When amorphous AgGeAsSe (atomic ratio Ag:Ge:As:Se = 5:23:35:37) is calculated with r2SCAN+rVV10 (remark: a learned potential made the glass; this method failed its lab check; its conductivities tend to be low), the κAF at 100 K is 0.161 W/(m·K), the κAF at 150 K is 0.172 W/(m·K), the κAF at 200 K is 0.177 W/(m·K), the κAF at 250 K is 0.179 W/(m·K), the κAF at 400 K is 0.182 W/(m·K) and the κAF at 500 K is 0.183 W/(m·K).
We ran r2SCAN+rVV10 on amorphous In–Si–Zn–O (25.4 at.% In, 7.9 at.% Si, 6.3 at.% Zn and 60.3 at.% O) (remark: a learned potential made the glass; this method failed its lab check; its conductivities tend to be low) and found that its κAF at 600 K is 0.771 W/(m·K).
When amorphous C41Si30H20N9 at 2.098 g/cm³ is calculated with r2SCAN+rVV10 (remark: a learned potential made the glass; this method failed its lab check; its conductivities tend to be low), the κAF at 600 K is 0.942 W/(m·K).
When amorphous AsSbSe (atomic ratio As:Sb:Se = 20:34:46) is calculated with r2SCAN+rVV10 (remark: a learned potential made the glass; this method failed its lab check; its conductivities tend to be low), the κAF at 100 K is 0.144 W/(m·K), the κAF at 150 K is 0.152 W/(m·K), the κAF at 200 K is 0.156 W/(m·K), the κAF at 250 K is 0.158 W/(m·K), the κAF at 400 K is 0.160 W/(m·K) and the κAF at 500 K is 0.160 W/(m·K).
We ran r2SCAN+rVV10 on amorphous Hf–Si–O (24 at.% Hf, 9.3 at.% Si and 66.7 at.% O) (remark: a learned potential made the glass; this method failed its lab check; its conductivities tend to be low) and found that its κAF at 100 K is 0.346 W/(m·K), its κAF at 150 K is 0.473 W/(m·K), its κAF at 200 K is 0.569 W/(m·K), its κAF at 250 K is 0.640 W/(m·K), its κAF at 400 K is 0.761 W/(m·K) and its κAF at 500 K is 0.801 W/(m·K).
When amorphous La44Ta31Al25 oxide is calculated with r2SCAN+rVV10 (remark: a learned potential made the glass; this method failed its lab check; its conductivities tend to be low), the κAF at 600 K is 0.821 W/(m·K).
When amorphous InAsTeSe (atomic ratio In:As:Te:Se = 16:7:22:55) is calculated with r2SCAN+rVV10 (remark: a learned potential made the glass; this method failed its lab check; its conductivities tend to be low), the κAF at 600 K is 0.152 W/(m·K).
We ran r2SCAN+rVV10 on amorphous Hf–Ti–Si–Y–O (19.7 at.% Hf, 7.1 at.% Ti, 3.7 at.% Si, 3.4 at.% Y and 66.1 at.% O) (remark: a learned potential made the glass; this method failed its lab check; its conductivities tend to be low) and found that its κAF at 600 K is 0.962 W/(m·K).
When amorphous GeSbTe (atomic ratio Ge:Sb:Te = 14:36:50) is calculated with r2SCAN+rVV10 (remark: a learned potential made the glass; this method failed its lab check; its conductivities tend to be low), the κAF at 100 K is 0.144 W/(m·K), the κAF at 150 K is 0.150 W/(m·K), the κAF at 200 K is 0.152 W/(m·K), the κAF at 250 K is 0.154 W/(m·K), the κAF at 400 K is 0.155 W/(m·K) and the κAF at 500 K is 0.155 W/(m·K).
When amorphous SbSe (atomic ratio Sb:Se = 57:43) is calculated with r2SCAN+rVV10 (remark: a learned potential made the glass; this method failed its lab check; its conductivities tend to be low), the κAF at 100 K is 0.161 W/(m·K), the κAF at 150 K is 0.170 W/(m·K), the κAF at 200 K is 0.173 W/(m·K), the κAF at 250 K is 0.175 W/(m·K), the κAF at 400 K is 0.177 W/(m·K) and the κAF at 500 K is 0.178 W/(m·K).
When amorphous Al–Mg–B–Ti–O (24.8 at.% Al, 6.9 at.% Mg, 5.7 at.% B, 3.3 at.% Ti and 59.3 at.% O) is calculated with r2SCAN+rVV10 (remark: a learned potential made the glass; this method failed its lab check; its conductivities tend to be low), the κAF at 600 K is 1.56 W/(m·K).
We ran r2SCAN+rVV10 on amorphous Zn80Mg11Ga9 oxide (remark: a learned potential made the glass; this method failed its lab check; its conductivities tend to be low) and found that its κAF at 100 K is 0.464 W/(m·K), its κAF at 150 K is 0.592 W/(m·K), its κAF at 200 K is 0.677 W/(m·K), its κAF at 250 K is 0.735 W/(m·K), its κAF at 400 K is 0.821 W/(m·K) and its κAF at 500 K is 0.847 W/(m·K).